Computed values

barium magnesium carbonate (space group R-3, rhombohedral); r2SCAN; net magnetic moment μ 0.00 μ_B/atom
Na₂(OH)₂·H₂O (space group Cm, monoclinic); r²SCAN+D3; net magnetic moment μ 0.00 μ_B/atom
potassium chromium fluoride KCr₂F₆ (space group Cmcm, orthorhombic); r2SCAN; net magnetic moment μ 0.00 μ_B/atom
Sr5Pd2Pb (space group I4/mcm); r2SCAN; net magnetic moment μ 0.00 μ_B/atom
potassium hexafluorostannate (space group P31c, trigonal); r2SCAN; net magnetic moment μ 0.00 μ_B/atom
BMgNaO₃ (space group C2/c, monoclinic); PBEsol; net magnetic moment μ 0.00 μ_B/atom
lithium rhodium beryllium phosphide Li₂RhBeP₂ (space group P-4m2, tetragonal); r2SCAN; net magnetic moment μ 0.00 μ_B/atom
Li2S (space group P-62m); r2SCAN; net magnetic moment μ 0.00 μ_B/atom
platinum uranium oxide PtUO₄ (space group Immm, orthorhombic); r²SCAN+D4; net magnetic moment μ 0.00 μ_B/atom
platinum gallium germanide PtGaGe (space group P4/nmm, tetragonal); r2SCAN; net magnetic moment μ 0.00 μ_B/atom
calcium cobalt ruthenium silicide CaCoRu₂Si₂ (space group Cmmm, orthorhombic); r2SCAN; net magnetic moment μ 0.00 μ_B/atom
magnesium iron oxide MgFe₃O₆ (space group R3, rhombohedral); r²SCAN+U; net magnetic moment μ 0.40 μ_B/atom
Sc-Cu-Al compound Sc₂CuAl (space group Fm-3m, cubic); r²SCAN+rVV10; net magnetic moment μ 0.00 μ_B/atom
lead iron oxide Pb₂Fe₅O₉ (space group C2/m, monoclinic); r²SCAN+U; net magnetic moment μ 0.00 μ_B/atom
samarium platinum boride SmPt₂B (space group P6₂22, hexagonal); PBE (remark: 4f moments left out); net magnetic moment μ 0.00 μ_B/atom
AgBrP₄ (space group P-1, triclinic); r2SCAN; net magnetic moment μ 0.00 μ_B/atom
SrAu3Ga2 (space group P6/mmm); r2SCAN; net magnetic moment μ 0.00 μ_B/atom
ruthenium vanadium fluoride RuVF₈ (space group P2/c, monoclinic); r²SCAN+U (remark: the magnetic order is undecided); net magnetic moment μ 0.00 μ_B/atom
RbMnCrSe2 (space group I-4m2); r2SCAN; net magnetic moment μ 0.00 μ_B/atom
rubidium gold sulfide RbAuS (space group P2₁/m, monoclinic); r²SCAN+rVV10; net magnetic moment μ 0.00 μ_B/atom
lead tin iodide PbSnI₄ (space group C2/m, monoclinic); rev-vdW-DF2; net magnetic moment μ 0.00 μ_B/atom
holmium silver selenide HoAgSe₂ (space group I4₁md, tetragonal); r2SCAN (remark: 4f moments left out); net magnetic moment μ 0.00 μ_B/atom
SrBiO2Cl (space group Cmcm); r2SCAN; net magnetic moment μ 0.00 μ_B/atom
nickel rhodium oxide NiRh₂O₆ (space group P4₂/mnm, tetragonal); r²SCAN+U; net magnetic moment μ 0.12 μ_B/atom
Ni₂O₁₂P₂Pb₃ (space group C2/m, monoclinic); r²SCAN+U (remark: the magnetic order is undecided); net magnetic moment μ 0.00 μ_B/atom
silver bismuth iodide Ag₂BiI₅ (space group I4/m, tetragonal); r²SCAN+rVV10; net magnetic moment μ 0.00 μ_B/atom
AuCsI₄O₁₂ (space group C2, monoclinic); PBEsol; net magnetic moment μ 0.00 μ_B/atom
BF₃O₃Sn₃ (space group R3, rhombohedral); r²SCAN+rVV10; net magnetic moment μ 0.00 μ_B/atom
AsKS₂ (space group Cc, monoclinic); r2SCAN; net magnetic moment μ 0.00 μ_B/atom
VOF (space group P41212); r²SCAN+U; net magnetic moment μ 0.67 μ_B/atom
Na4TeO5 (space group P-1); r2SCAN; net magnetic moment μ 0.00 μ_B/atom
LaRh3In3 (space group I4/mmm); r2SCAN; net magnetic moment μ 0.00 μ_B/atom